First-principles data

Compound  Symmetry  Theory  Result
CaMg5Bi4  P-3m1  r²SCAN+rVV10  electron DOS effective mass 1.2 mₑ; effective density of states for electrons at T = 300 K 3.1e+19 cm⁻³; energy offset of the second conduction band from the first 0.48 eV; effective hole mass 0.24 mₑ; hole density-of-states effective mass 0.44 mₑ; effective density of states in the valence band at 300 K 7.3e+18 cm⁻³
AgBi4F13  I-4  r2SCAN  electron DOS effective mass 9.5 mₑ; effective density of states for electrons at T = 300 K 7.3e+20 cm⁻³; energy offset of the second conduction band from the first 0.35 eV; effective hole mass 44 mₑ; hole density-of-states effective mass 36 mₑ; effective density of states in the valence band at 300 K 5.5e+21 cm⁻³
C24H26N8  P-1  r²SCAN+rVV10  electron DOS effective mass 11 mₑ; effective density of states for electrons at T = 300 K 9e+20 cm⁻³; energy offset of the second conduction band from the first 0.00 eV; effective hole mass 8.4 mₑ; hole density-of-states effective mass 10 mₑ; effective density of states in the valence band at 300 K 8.4e+20 cm⁻³
Cs2YPuSe4  P2/m  r²SCAN+rVV10  electron DOS effective mass 6.8 mₑ; effective density of states for electrons at T = 300 K 4.4e+20 cm⁻³; separation between the lowest conduction band and the next one of the same spin 0.14 eV; energy distance to the bottom of the conduction band of opposite spin 0.60 eV; effective hole mass 0.74 mₑ; hole density-of-states effective mass 0.69 mₑ
C13H19NO  Cc  r²SCAN+rVV10  electron DOS effective mass 1.8 mₑ; effective density of states for electrons at T = 300 K 6.1e+19 cm⁻³; energy offset of the second conduction band from the first 0.27 eV; effective hole mass 9.0 mₑ; hole density-of-states effective mass 6.7 mₑ; effective density of states in the valence band at 300 K 4.3e+20 cm⁻³
Rb2KGaAs2  Ibam  r²SCAN+rVV10  electron DOS effective mass 0.16 mₑ; effective density of states for electrons at T = 300 K 1.6e+18 cm⁻³; energy offset of the second conduction band from the first 0.99 eV; effective hole mass 1.4 mₑ; hole density-of-states effective mass 2.3 mₑ; effective density of states in the valence band at 300 K 8.7e+19 cm⁻³
Cs3Li2NpBr9  P-3m1  r²SCAN+rVV10  electron DOS effective mass 8.7 mₑ; effective density of states for electrons at T = 300 K 6.5e+20 cm⁻³; separation between the lowest conduction band and the next one of the same spin 0.00 eV; effective hole mass 2.6 mₑ; hole density-of-states effective mass 5.5 mₑ; effective density of states in the valence band at 300 K 3.2e+20 cm⁻³
Ra2PoSe2  I4/mmm  r²SCAN+rVV10  electron DOS effective mass 0.64 mₑ; effective density of states for electrons at T = 300 K 1.3e+19 cm⁻³; energy offset of the second conduction band from the first 0.28 eV; effective hole mass 0.64 mₑ; hole density-of-states effective mass 2.7 mₑ; effective density of states in the valence band at 300 K 1.1e+20 cm⁻³
ordered InSb0.125As0.875  F-43m  HSE06 + SOC  electron DOS effective mass 0.014 mₑ; effective density of states for electrons at T = 300 K 4.1e+16 cm⁻³; effective hole mass 0.44 mₑ; hole density-of-states effective mass 0.59 mₑ; effective density of states in the valence band at 300 K 1.1e+19 cm⁻³
C18H13ClN2O  P-1  r²SCAN+rVV10  electron DOS effective mass 4.8 mₑ; effective density of states for electrons at T = 300 K 2.7e+20 cm⁻³; energy offset of the second conduction band from the first 0.00 eV; effective hole mass 7.2 mₑ; hole density-of-states effective mass 4.3 mₑ; effective density of states in the valence band at 300 K 2.2e+20 cm⁻³
FrSc(CO3)2  C2/c  r2SCAN  electron DOS effective mass 1.1 mₑ; effective density of states for electrons at T = 300 K 3e+19 cm⁻³; energy offset of the second conduction band from the first 0.17 eV; effective hole mass 4.6 mₑ; hole density-of-states effective mass 9.3 mₑ; effective density of states in the valence band at 300 K 7.2e+20 cm⁻³
MgAm2(BO3)2  C2/m  r2SCAN  electron DOS effective mass 0.64 mₑ; effective density of states for electrons at T = 300 K 1.3e+19 cm⁻³; separation between the lowest conduction band and the next one of the same spin 0.26 eV; energy distance to the bottom of the conduction band of opposite spin 0.43 eV; effective hole mass 3.5 mₑ; hole density-of-states effective mass 4.3 mₑ
NiPd3S4  P4_2/m  r2SCAN  electron DOS effective mass 0.62 mₑ; effective density of states for electrons at T = 300 K 1.2e+19 cm⁻³; energy offset of the second conduction band from the first 1.76 eV; effective hole mass 1.3 mₑ; hole density-of-states effective mass 1.9 mₑ; effective density of states in the valence band at 300 K 6.4e+19 cm⁻³
CsGd(CO3)2  P-1  r2SCAN  electron DOS effective mass 32 mₑ; effective density of states for electrons at T = 300 K 4.6e+21 cm⁻³; separation between the lowest conduction band and the next one of the same spin 0.00 eV; energy distance to the bottom of the conduction band of opposite spin 0.07 eV; effective hole mass 27 mₑ; hole density-of-states effective mass 15 mₑ
MgRh2RuO6  R3  r2SCAN  electron DOS effective mass 2.6 mₑ; effective density of states for electrons at T = 300 K 1e+20 cm⁻³; separation between the lowest conduction band and the next one of the same spin 0.31 eV; energy distance to the bottom of the conduction band of opposite spin 0.98 eV; effective hole mass 4.8 mₑ; hole density-of-states effective mass 5.5 mₑ
ullmannite-type BiIrS  -  r2SCAN  electron DOS effective mass 1.8 mₑ; effective density of states for electrons at T = 300 K 6e+19 cm⁻³; energy offset of the second conduction band from the first 0.00 eV; effective hole mass 0.48 mₑ; hole density-of-states effective mass 2.5 mₑ; effective density of states in the valence band at 300 K 9.8e+19 cm⁻³
Y2CrO6  I-42m  r2SCAN  electron DOS effective mass 2.0 mₑ; effective density of states for electrons at T = 300 K 7.1e+19 cm⁻³; energy offset of the second conduction band from the first 0.00 eV; effective hole mass 3.3 mₑ; hole density-of-states effective mass 5.5 mₑ; effective density of states in the valence band at 300 K 3.3e+20 cm⁻³
orthorhombic Pr2SiO4Te  -  r2SCAN  electron DOS effective mass 1.5 mₑ; effective density of states for electrons at T = 300 K 4.5e+19 cm⁻³; energy offset of the second conduction band from the first 0.01 eV; effective hole mass 1.1 mₑ; hole density-of-states effective mass 2.5 mₑ; effective density of states in the valence band at 300 K 9.8e+19 cm⁻³
Na3Li2IO6  C2/m  r2SCAN  electron DOS effective mass 0.55 mₑ; effective density of states for electrons at T = 300 K 1e+19 cm⁻³; energy offset of the second conduction band from the first 4.29 eV; effective hole mass 7.4 mₑ; hole density-of-states effective mass 9.0 mₑ; effective density of states in the valence band at 300 K 6.8e+20 cm⁻³
AgCd2PaO6  C2/m  r2SCAN  electron DOS effective mass 11 mₑ; effective density of states for electrons at T = 300 K 9.7e+20 cm⁻³; energy offset of the second conduction band from the first 1.65 eV; effective hole mass 2.6 mₑ; hole density-of-states effective mass 5.9 mₑ; effective density of states in the valence band at 300 K 3.6e+20 cm⁻³
YFePoO6  P-31c  r²SCAN+U  electron DOS effective mass 1.0 mₑ; effective density of states for electrons at T = 300 K 2.6e+19 cm⁻³; separation between the lowest conduction band and the next one of the same spin 0.03 eV; effective hole mass 8.5 mₑ; hole density-of-states effective mass 10 mₑ; effective density of states in the valence band at 300 K 7.9e+20 cm⁻³
CsKCa2Bi2  P4mm  r²SCAN+rVV10  electron DOS effective mass 0.20 mₑ; effective density of states for electrons at T = 300 K 2.3e+18 cm⁻³; energy offset of the second conduction band from the first 0.84 eV; effective hole mass 3.2 mₑ; hole density-of-states effective mass 11 mₑ; effective density of states in the valence band at 300 K 9.4e+20 cm⁻³
Pb9O4Br10  P4/n  r²SCAN+rVV10  electron DOS effective mass 1.7 mₑ; effective density of states for electrons at T = 300 K 5.4e+19 cm⁻³; energy offset of the second conduction band from the first 0.00 eV; effective hole mass 3.4 mₑ; hole density-of-states effective mass 4.6 mₑ; effective density of states in the valence band at 300 K 2.4e+20 cm⁻³
SrZrO3  C2/m  r2SCAN  electron DOS effective mass 0.54 mₑ; effective density of states for electrons at T = 300 K 9.8e+18 cm⁻³; energy offset of the second conduction band from the first 0.93 eV; effective hole mass 4.4 mₑ; hole density-of-states effective mass 8.0 mₑ; effective density of states in the valence band at 300 K 5.6e+20 cm⁻³
Sr5Mo2P7  P-1  r²SCAN+rVV10  electron DOS effective mass 1.6 mₑ; effective density of states for electrons at T = 300 K 5e+19 cm⁻³; energy offset of the second conduction band from the first 0.12 eV; effective hole mass 2.5 mₑ; hole density-of-states effective mass 2.4 mₑ; effective density of states in the valence band at 300 K 9.3e+19 cm⁻³
SrSnS2  P2_1/c  r²SCAN+rVV10  electron DOS effective mass 0.80 mₑ; effective density of states for electrons at T = 300 K 1.8e+19 cm⁻³; energy offset of the second conduction band from the first 0.28 eV; effective hole mass 0.34 mₑ; hole density-of-states effective mass 0.51 mₑ; effective density of states in the valence band at 300 K 9.1e+18 cm⁻³
Ba3Sb2O6  C2/m  r2SCAN  electron DOS effective mass 0.42 mₑ; effective density of states for electrons at T = 300 K 6.8e+18 cm⁻³; energy offset of the second conduction band from the first 0.45 eV; effective hole mass 0.56 mₑ; hole density-of-states effective mass 0.84 mₑ; effective density of states in the valence band at 300 K 1.9e+19 cm⁻³
C12H36Cl3CrO6S6  R-3  r²SCAN+rVV10  electron DOS effective mass 17 mₑ; effective density of states for electrons at T = 300 K 1.7e+21 cm⁻³; separation between the lowest conduction band and the next one of the same spin 0.00 eV; energy distance to the bottom of the conduction band of opposite spin 0.26 eV; effective hole mass 34 mₑ; hole density-of-states effective mass 9.6 mₑ
Cu2NiSnO4  P2/m  r²SCAN+U  electron DOS effective mass 0.58 mₑ; effective density of states for electrons at T = 300 K 1.1e+19 cm⁻³; separation between the lowest conduction band and the next one of the same spin 1.49 eV; effective hole mass 2.1 mₑ; hole density-of-states effective mass 2.9 mₑ; effective density of states in the valence band at 300 K 1.2e+20 cm⁻³
CsK2TlI4  P2/m  r²SCAN+rVV10  electron DOS effective mass 0.71 mₑ; effective density of states for electrons at T = 300 K 1.5e+19 cm⁻³; energy offset of the second conduction band from the first 0.65 eV; effective hole mass 2.8 mₑ; hole density-of-states effective mass 4.8 mₑ; effective density of states in the valence band at 300 K 2.6e+20 cm⁻³
gamma-SeO2  Pmc2_1  r²SCAN+rVV10  electron DOS effective mass 2.1 mₑ; effective density of states for electrons at T = 300 K 7.6e+19 cm⁻³; energy offset of the second conduction band from the first 0.00 eV; effective hole mass 4.4 mₑ; hole density-of-states effective mass 5.5 mₑ; effective density of states in the valence band at 300 K 3.2e+20 cm⁻³
C7H15NO3  P2_1  r²SCAN+rVV10  electron DOS effective mass 4.5 mₑ; effective density of states for electrons at T = 300 K 2.4e+20 cm⁻³; energy offset of the second conduction band from the first 0.02 eV; hole density-of-states effective mass 34 mₑ; effective density of states in the valence band at 300 K 4.9e+21 cm⁻³; splitting of the top two valence bands 0.00 eV